First-principles data

monoclinic CrCsP2Se3S4 (C2, No. 5)
functional: r2SCAN+rVV10
DOS-weighted average of E − E_VBM over occupied Se 4p states: -2.34 eV
per-atom electron population of the occupied S(3p) states: 4.6
DOS-weighted average of E − E_VBM over occupied S 3p states: -2.59 eV